Crystal; Space group; System; expt.; Theory; Result
C12H18Cl2N2O2; P-1; -; -; r2SCAN+rVV10 shifted to the HSE06 gap; "onset of direct absorption at 1 per μm 4.12 eV; calculated onset above band gap 0.14 eV; direct absorption at 589 nm 0.00 per μm; efficiency of an ideal solar cell 0.5 μm thick by direct absorption 0.0 %"
Pd₃Ti; I4/mmm; -; -; vdW-DF3-opt1; density of states within about 0.4 eV of the Fermi level 0.649 states/eV per atom
orthorhombic potassium cyanide; Pmmn; -; KCN (cubic, Fm-3m): density = 1.52 g/cm³; r2SCAN meta-GGA; "energy above hull 121 meV/atom; cohesive energy 4.79 eV/atom; density 1.60 g/cm³"
ZrHf₃Se₃Te₅; P3m1; at 1 GPa; -; r2SCAN+rVV10; density of states within about 0.4 eV of the Fermi level 0.202 states/eV per atom